Simulation summary

According to r2SCAN+rVV10, triclinic AlGa$_{2}$SbTe$_{6}$ [P$\bar{1}$] has a total magnetic moment per formula unit of 0.00 μB.
According to DFT (r2SCAN), cubic Al$_{4}$ZrSc [F$\bar{4}$3m] has a total magnetic moment per formula unit of 0.00 μB.